Computed values

hexagonal cobalt(0001)/AlInAs2(100) [zincblende (110)] by r²SCAN+rVV10 => shortest film–substrate distance 2.42 angstrom, interface dipole potential 0.73 eV
In9Ni2Sr [P6/mmm] by r2SCAN meta-GGA => 450 nm reflectance 67 %, 550 nm reflectance 68 %, 633 nm reflectance 71 %, 650 nm reflectance 71 %
aluminum fluoride (10-14)/FeCo(110) by r²SCAN+rVV10 (remark: an idealized interface; this method failed its lab check) => clamped-ion interfacial 1/C -1.0 m²/F, clamped-ion equivalent oxide thickness change ΔEOT -0.3 angstrom
C13H17Cl2N5O2Pt [P-1] by r²SCAN+rVV10 => Pt 5d PDOS per atom integrated over occupied states 8.4, centroid of the occupied Pt 5d PDOS (E_VBM = 0) -2.76 eV, C 2p PDOS per atom integrated over occupied states 2.7, centroid of the occupied C 2p PDOS (E_VBM = 0) -5.80 eV, O 2p PDOS per atom integrated over occupied states 4.5, centroid of the occupied O 2p PDOS (E_VBM = 0) -4.50 eV
Al2Co3Ni [P4/mmm] by r²SCAN-L (remark: doubtful: it includes the strain energy of another functional's geometry) => E_form -0.32 eV per atom
Rb2LiIrF6 [Fm-3m] by r²SCAN + spin-orbit coupling => spin-orbit split-off energy 0.74 eV, spin splitting of the valence band 0.00 meV, α (VB spin splitting) 0.00 eV Å, CB spin splitting 0.00 meV, spin-splitting coefficient α for conduction electrons 0.00 eV Å
CuInSeS [Cc], (110) surface, ending in S over In, from the bulk band edges by r2SCAN meta-GGA => surface IP 5.30 eV
In2PbI8 [C2/m] by r²SCAN+rVV10 shifted to the HSE06 gap => calculated blueshift of the absorption onset from the bandgap 0.21 eV, threshold energy for direct absorption of 10 per micrometer 3.59 eV, linear absorption coefficient (direct transitions, 589 nm) 0.00 per μm, limiting efficiency of a 0.5-micrometre-thick solar cell based on the direct absorption spectrum 6.3 %
FeAl3Si2(001)/tetragonal germanium dioxide (100), lattice match 2 by r²SCAN+rVV10 (remark: this method failed a lab check: work of separation) => W_sep 2.93 J m⁻²
BaAgTlI4 [P21/m] by r²SCAN+rVV10 => Tl 6s PDOS per atom integrated over occupied states 2.0, centroid of the occupied Tl 6s PDOS (E_VBM = 0) -4.35 eV, Tl 6p PDOS per atom integrated over occupied states 0.9, Ag 4d PDOS per atom integrated over occupied states 9.9, centroid of the occupied Ag 4d PDOS (E_VBM = 0) -2.94 eV, Ba 5p PDOS per atom integrated over occupied states 6.0
ZnCO3 [Pnma], at 300 K by r2SCAN meta-GGA => cutoff frequency for 50% of the phonon heat transport 75 cm⁻¹, cutoff frequency for 90% of the phonon heat transport 201 cm⁻¹
Ni2Co [C2/m] by r2SCAN meta-GGA => Co 3d PDOS per atom integrated over occupied states 7.7, DOS-weighted average of E − E_F over occupied Co 3d states -2.93 eV, Ni 3d PDOS per atom integrated over occupied states 8.8, DOS-weighted average of E − E_F over occupied Ni 3d states -2.40 eV
CuGaF6 [R-3] by r2SCAN meta-GGA => √⟨u²⟩ per Cartesian component for Cu at 298 K 0.066 angstrom, √⟨u²⟩ per Cartesian component for Ga at 298 K 0.068 angstrom, √⟨u²⟩ per Cartesian component for F at 298 K 0.094 angstrom
Mo2RhCsO8 [C2/m] by r2SCAN meta-GGA => energy separation between the two highest valence bands 0.18 eV
LuNaCs2Cl6 double perovskite by GGA-PBEsol => lowest optical phonon frequency at Γ (imaginary shown as negative) 12.50 cm⁻¹
rocksaline MoMgN2, at 600 K by r2SCAN meta-GGA => median v_g of heat-carrying phonons along the κ_max direction 3.7 km/s, median τ of heat-carrying phonons along the κ_max direction 6.0 ps